First-principles data

crystal & symmetry & system & functional & remark & result \\
\hline
zinc-blende ZnSe & F-43m & Ta on Zn's site & DD-RSH-CAM & - & emission width at 300 K (electron capture at charge +2) 0.32 eV \\
BaTi2O5 & Pnma & N on O's site, site 4c at 0.33 0.25 0.07 & r²SCAN with HSE06 band edges & further charges may be stable & emission width at 300 K (electron capture at charge 0) 0.69 eV \\
c-indium(III) oxide & - & point defect Ru_In, Wyckoff position 8a (0, 0, 0) & r²SCAN with HSE06 band edges & further charges may be stable & emission width at 300 K (hole capture at charge +1) 0.48 eV \\
triclinic C14H11LiO4 & P-1 & point defect Cl_O, Wyck. 2i, x/a = 0.34, y/b = 0.28, z/c = 0.1 & r²SCAN+rVV10 with HSE06 band edges & - & emission width at 300 K (hole capture at charge 0) 0.70 eV \\
rutile TiO2 & P42/mnm & interstitial Al & DD-RSH-CAM & - & emission width at 300 K (hole capture at charge +2) 0.71 eV \\
gamma-C2S & - & point defect N_O, on the 4c site with fractional coordinates (0.41, 0.25, 0.25) & r²SCAN with HSE06 band edges & - & emission width at 300 K (electron capture at charge 0) 0.74 eV \\
Na2BeSiO4 & P21/c & interstitial O & r²SCAN with HSE06 band edges & - & emission width at 300 K (hole capture at charge -1) 0.89 eV \\
orthorhombic Y2TeSe2 & Immm & point defect Vac_Te & r²SCAN+rVV10 with HSE06 band edges & further charges may be stable & emission width at 300 K (hole capture at charge +1) 0.40 eV \\
YAG (yttrium aluminum garnet) & Ia-3d & point defect Zr_Al, Wyckoff position 16a (0, 0, 0) & r²SCAN with HSE06 band edges & further charges may be stable & emission width at 300 K (hole capture at charge 0) 0.72 eV \\
tetragonal CaAl2Te4 & P4/nbm & point defect F_Te & r²SCAN+rVV10 with HSE06 band edges & - & emission width at 300 K (hole capture at charge 0) 0.54 eV \\
orthorhombic Al5As3S3 & Pmm2 & point defect As_Al, Wyckoff position 1a (0, 0, 0) & r²SCAN with HSE06 band edges & further charges may be stable & emission width at 300 K (electron capture at charge +1) 0.28 eV \\
rhombohedral Y3ScO6 & R-3 & point defect Vac_Sc, Wyckoff position 3b at (0, 0, 0.5) & r²SCAN with HSE06 band edges & - & emission width at 300 K (electron capture at charge -2) 0.63 eV \\
cubic Hf3GeO8 & P-43m & point defect Al_Ge & r²SCAN with HSE06 band edges & - & emission width at 300 K (electron capture at charge 0) 0.65 eV \\
Mg2ZnTe3 & Cc & Te on Zn's site & r²SCAN+rVV10 with HSE06 band edges & - & emission width at 300 K (hole capture at charge -1) 0.51 eV \\
monoclinic HfI4 (hafnium(IV) iodide) & C2/c & point defect Nb_Hf & r²SCAN+rVV10 with HSE06 band edges & further charges may be stable & emission width at 300 K (electron capture at charge +1) 0.24 eV \\
magnesium metasilicate orthopyroxene & - & point defect Al_Si, on the 8c site with fractional coordinates (0.2, 0.03, 0.84) & r²SCAN with HSE06 band edges & - & emission width at 300 K (electron capture at charge 0) 0.75 eV \\